Crystal & Space group & Functional & Remark & Result \\
\hline
NbN (niobium nitride) & P-62m, No. 189 & r2SCAN & - & unit cell volume 68.76 Å³; number of formula units Z 3 \\
β-tungsten carbide & - & r2SCAN+D3(BJ)-ATM+SOC & - & unit cell volume (8 atoms) 82.70 Å³ \\
Ba3HfTi2P6 & C2/m & r2SCAN & - & unit cell volume (24 atoms) 562.1 Å³ \\
FeCo2Ni2Pd3 & Pm & EAM (force field) & - & unit cell volume (8 atoms) 101.8 Å³; volume per atom 12.73 Å³ \\
F6HgMo & R-3m, No. 166 & r2SCAN & doubtful: two programs disagree under PBEsol & unit cell volume (hexagonal axes) 454.7 Å³; number of formula units Z 3 \\
Cd6Zn & R-3 & LDA & doubtful: it relaxed to a cell whose proportions differ from the given one's by over 8% & unit cell volume (hexagonal axes) 400.3 Å³; number of atoms in the cell 21 \\
KFeSb2O5 & C2 & r2SCAN+U & - & unit cell volume 1482 Å³; number of formula units Z 8; volume per atom 20.59 Å³ \\
Br2Ca2CuO2 & I4/mmm, No. 139 & r2SCAN+D3(BJ) & - & unit cell volume (14 atoms) 253.4 Å³ \\
Co3NiSi8 & C2/m, No. 12 & PET-OMat-S (machine-learned potential) & - & unit cell volume (24 atoms) 308.4 Å³ \\
B2 PdCu & Pm-3m & SevenNet-0 (machine-learned potential) & - & unit cell volume 27.42 Å³; number of formula units Z 1 \\
MoO3 (molybdenum(VI) oxide) & P4/nmm, No. 129 & PET-OMat-S (machine-learned potential) & - & unit cell volume 116.8 Å³; number of atoms in the cell 8; volume per atom 14.60 Å³ \\
FrScPuSe5 & Cmcm & r2SCAN+rVV10 & - & unit cell volume 932.5 Å³; number of atoms in the cell 32 \\
rhombohedral perovskite cesium germanium tribromide & - & r2SCAN & - & unit cell volume (hexagonal axes) 552.2 Å³; number of atoms in the cell 15 \\
LaYBi2 & R-3m & HSE06 & - & unit cell volume (hexagonal axes) 406.3 Å³; number of atoms in the cell 12 \\
PtPdCuGa & P4mm & r2SCAN & - & unit cell volume 55.44 Å³; number of formula units Z 1; volume per atom 13.86 Å³ \\
La2SSe2 & Pnma, No. 62 & r2SCAN+rVV10 & - & unit cell volume (20 atoms) 541.6 Å³ \\
In2O6SiZn & P-6m2, No. 187 & PBE & - & unit cell volume 121.1 Å³; number of formula units Z 1; volume per atom 12.11 Å³ \\
Pt2Ni3Cu & P2/m & PET-OMat-S (machine-learned potential) & - & unit cell volume (Z = 1) 76.23 Å³; volume per atom 12.70 Å³ \\
Mg3S4Zn & P-6m2, No. 187 & SevenNet-l3i5 (machine-learned potential) & - & unit cell volume 166.6 Å³; number of formula units Z 1; volume per atom 20.82 Å³ \\
As3Ga5PSb & Cm, No. 8 & PBE+D3(BJ) & - & unit cell volume (20 atoms) 472.9 Å³ \\
cubic Laves phase Pt2Y & - & r2SCAN & - & unit cell volume 447.1 Å³; number of formula units Z 8 \\
K2MgS4Sn & I-42m, No. 121 & PBEsol & - & unit cell volume (16 atoms) 388.6 Å³; volume per atom 24.29 Å³ \\
MoNaO6V & P1, No. 1 & r2SCAN+rVV10 & - & unit cell volume (Z = 2) 213.8 Å³ \\
In8GaSi & P1 & GAM & - & unit cell volume 248.7 Å³; number of formula units Z 1 \\
CuTe (copper monotelluride) & C2/m, No. 12 & r2SCAN & - & unit cell volume (Z = 4) 186.6 Å³; volume per atom 23.33 Å³ \\
cotunnite-type strontium hydride & - & PBE & - & unit cell volume (Z = 4) 179.2 Å³ \\
Mn3MoNb3Ta3W2 & Imm2, No. 44 & PBEsol & - & unit cell volume 365.9 Å³; number of formula units Z 2 \\
AgSc4Zn3 & P4/mmm, No. 123 & r2SCAN & - & unit cell volume (Z = 1) 150.6 Å³ \\
Br5FrK4 & Immm, No. 71 & mBEEF & - & unit cell volume 802.4 Å³; number of formula units Z 2; volume per atom 40.12 Å³ \\
CdGe2P4Zn & I-4, No. 82 & r2SCAN & - & unit cell volume 338.6 Å³; number of atoms in the cell 16 \\
AlTa & Cmmm, No. 65 & PBEsol & - & unit cell volume 65.40 Å³; number of atoms in the cell 4 \\
Li3TaO4 (lithium orthotantalate) & Pmn2_1, No. 31 & PBE0 & - & unit cell volume 180.0 Å³; number of formula units Z 2 \\